With DFT-r2SCAN, we obtain for tetragonal La2MnZnC (P4/mmm, No. 123) a magnetic moment of 0.00 μB per formula unit.

Calculations on triclinic Fe2Hf2Ta2O11 (P-1, No. 2) with DFT-PBE yield a net moment per formula unit of 0.00 μB.

Calculations on Bi2Ti2O7 (P212121) with r²SCAN+U yield a net magnetic moment of 0.00 μB per formula unit.

Calculations on hexagonal Sr3CrSe5 (P63/mcm, No. 193) with DFT-r2SCAN yield a total spin moment per formula unit of 0.00 μB.

Calculations on orthorhombic cerium monosilicide (CeSi) (Pnma, No. 62) with r²SCAN+SOC yield a total magnetic moment of 1.02 μB per formula unit.

Calculations on monoclinic Cs2CdP2O7 (C2/c, No. 15) with DFT-r2SCAN yield a net magnetic moment per formula unit of 0.00 μB.

Calculations on trigonal BaIrSbO6 (P312, No. 149) with r²SCAN+D3(BJ) (remark: other calculations of this phase find no net moment) yield a net moment of 2.00 μB/formula unit.

With DFT-HSE06, we obtain for orthorhombic Mn3B4 (Immm, No. 71) (remark: in its own antiferromagnetic order) a total spin moment of 0.00 μB/formula unit.

With LAK, we obtain for Mn2RhAuSb2 (P-4m2) (remark: another spin order may be lower) a net magnetic moment per formula unit of 8.35 μB.

With DFT (LDA), we obtain for monoclinic FeCoSi2 (P21, No. 4) a total spin moment per formula unit of 0.93 μB.

With r²SCANh, we obtain for tetragonal Cu15RhB16S32 (P-4, No. 81) a net moment per formula unit of 0.00 μB.

With PW91, we obtain for CoFe (Pm-3m) a net magnetic moment of 4.38 μB per formula unit.